Computed values

According to r2SCAN meta-GGA, Al3 Au1 Ni1 Pt1 Zr3 [P-6, #174] has an average Zr Bader charge of 1.66 e, an average Ni Bader charge of -3.00 e, an average Pt Bader charge of -3.14 e, an average Au Bader charge of -2.70 e and an average Al Bader charge of 1.29 e.
At the r²SCAN+rVV10 level, InAlS3 [Cmc21] shows an average In Bader charge of 1.34 e, an average Al Bader charge of 2.33 e and an average S Bader charge of -1.22 e.
At the r2SCAN meta-GGA level, Ni1 Sn1 Ti1 [Pnma, #62] shows an average Ti Bader charge of 1.30 e, an average Ni Bader charge of -0.67 e and an average Sn Bader charge of -0.63 e.
At the r²SCAN+U level, Br6 Ce1 Li2 Rb1 [R-3, #148] shows an average Rb Bader charge of 0.88 e, an average Li Bader charge of 0.92 e, an average Ce Bader charge of 2.00 e and an average Br Bader charge of -0.79 e.
At the r²SCAN+U level, Cu1 Li1 O8 Pu2 [Cmmm, #65] shows an average Li Bader charge of 0.91 e, an average Cu Bader charge of 1.31 e, an average Pu Bader charge of 2.74 e and an average O Bader charge of -0.96 e.
At the r2SCAN meta-GGA level, KGaH4 [Pnma] shows an average K Bader charge of 0.85 e, an average Ga Bader charge of 1.05 e and an average H Bader charge of -0.48 e.
According to r2SCAN meta-GGA, Co4AlS8 [F-43m] has an average Co Bader charge of 0.81 e, an average Al Bader charge of 2.32 e and an average S Bader charge of -0.69 e.
At the r2SCAN meta-GGA level, Li1 P1 Sr1 [P-6m2, #187] shows an average Li Bader charge of 0.84 e, an average Sr Bader charge of 1.40 e and an average P Bader charge of -2.24 e.